Task: estimate the optB86b-vdW result for HfTiGe2 (space group Amm2).
Answer: unit-cell volume 139.6 Å³ and number of formula units Z 2

Task: estimate the r2SCAN result for F6GeIr (space group P-3, No. 147).
Answer: unit-cell volume 312.2 Å³ and number of atoms in the cell 24

Q: What does r2SCAN+D4 give for Cd2S4SeZn3 (space group I-4m2, No. 119)?
A: The unit-cell volume is 441.5 Å³, the number of formula units Z is 2 and the volume per atom is 22.08 Å³.

Task: estimate the optB86b-vdW result for AgTe3 (space group Im-3m, No. 229).
Answer: unit-cell volume 226.6 Å³ and number of atoms in the cell 8

Task: estimate the LDA result for AuMgP (space group P4/nmm, No. 129).
Answer: unit-cell volume (Z = 2) 104.2 Å³

Q: What does PBEsol give for ordered Ta0.5Nb0.5V2 (space group F-43m, No. 216)?
A: The unit-cell volume is 351.9 Å³ and the number of atoms in the cell is 24.

Q: What does r2SCAN give for ordered Ba0.5Sr0.5O (space group R-3m, No. 166)?
A: The unit-cell volume (hexagonal axes) is 232.2 Å³ and the number of atoms in the cell is 12.

Q: What does r2SCAN give for Co3Sn4 (space group R-3m, No. 166)?
A: The unit-cell volume (hexagonal axes) is 375.2 Å³ and the number of formula units Z is 3.

Task: estimate the r2SCAN result for InMgRh2 (space group P4/mmm, No. 123).
Answer: unit-cell volume 62.36 Å³, number of formula units Z 1 and volume per atom 15.59 Å³

Q: What does PBEsol give for HgTe2Zn (space group P3m1, No. 156)?
A: The unit-cell volume is 128.1 Å³ and the number of formula units Z is 1.

Q: What does r2SCAN give for CaGa3LiRu (space group R3m, No. 160)?
A: The unit-cell volume (hexagonal axes, Z = 3) is 315.3 Å³.

Task: estimate the LDA result for O4Sn3Zn (space group Pm, No. 6).
Answer: unit-cell volume 136.2 Å³ and number of formula units Z 1

Q: What does HSE06 give for CsFrI6KLa (space group F-43m, No. 216)?
A: The unit-cell volume is 2218 Å³ and the number of atoms in the cell is 40.

Task: estimate the r2SCAN result for GeMg5Rh6 (space group Immm, No. 71).
Answer: unit-cell volume 346.6 Å³ and number of formula units Z 2

Task: estimate the BEEF-vdW result for BrCoF (space group P21/m, No. 11).
Answer: unit-cell volume 122.0 Å³ and number of atoms in the cell 6

Q: What does PET-MAD-S 1.6 (machine-learned potential) give for orthorhombic Ag2Se?
A: The unit-cell volume is 240.8 Å³ and the number of atoms in the cell is 12.

Task: estimate the vdW-DF-cx result for BiClF2 (space group R3m, No. 160).
Answer: unit-cell volume (hexagonal axes) 218.3 Å³ and number of atoms in the cell 12

Q: What does BEEF-vdW give for Mo2N6W (space group C222, No. 21)?
A: The unit-cell volume is 378.7 Å³, the number of atoms in the cell is 18 and the volume per atom is 21.04 Å³.

Task: estimate the r2SCAN result for Ru3Ti3W (space group R-3, No. 148).
Answer: unit-cell volume (hexagonal axes, Z = 6) 615.3 Å³

Q: What does PBEsol give for H2Sn (space group I4/mmm, No. 139)?
A: The unit-cell volume is 72.76 Å³ and the number of atoms in the cell is 6.

Task: estimate the WC result for Mg3O4Zn (space group P3m1, No. 156).
Answer: unit-cell volume 96.56 Å³ and number of formula units Z 1

Task: estimate the MACE-MPA-0 (machine-learned potential) result for cubic Cl6K2Re.
Answer: unit-cell volume 1050 Å³ and number of atoms in the cell 36

Task: estimate the MACE-MPA-0 (machine-learned potential) result for Pb6Se5 (space group C2/m, No. 12).
Answer: unit-cell volume 679.8 Å³, number of formula units Z 2 and volume per atom 30.90 Å³

Task: estimate the r2SCAN result for V3N2 (space group Pmn21).
Answer: unit-cell volume (10 atoms) 97.10 Å³

Task: estimate the MACE-MPA-0 (machine-learned potential) result for AsMnPV (space group P3m1, No. 156).
Answer: unit-cell volume (4 atoms) 55.37 Å³ and volume per atom 13.84 Å³

Q: What does vdW-DF-cx give for InGaSb2 (space group P3m1)?
A: The unit-cell volume is 260.7 Å³ and the number of formula units Z is 2.

Task: estimate the rVV10 result for GeO (space group I4/m).
Answer: unit-cell volume (Z = 8) 281.9 Å³ and volume per atom 17.62 Å³

Q: What does MACE-MPA-0 (machine-learned potential) give for O4WY (space group Cmmm, No. 65)?
A: The unit-cell volume is 163.7 Å³, the number of formula units Z is 2 and the volume per atom is 13.64 Å³.

Q: What does PBE give for BeTe (space group F-43m, No. 216)?
A: The unit-cell volume (8 atoms) is 182.1 Å³.

Task: estimate the SevenNet-l3i5+D3(BJ) (machine-learned potential) result for ClPZn2 (space group P3m1, No. 156).
Answer: unit-cell volume (4 atoms) 90.11 Å³ and volume per atom 22.53 Å³

Q: What does HISS give for Cu3F2Se (space group Immm, No. 71)?
A: The unit-cell volume is 163.8 Å³, the number of formula units Z is 2 and the volume per atom is 13.65 Å³.

Task: estimate the HSE06 result for O6SeSrZr (space group P312, No. 149).
Answer: unit-cell volume 125.5 Å³ and number of formula units Z 1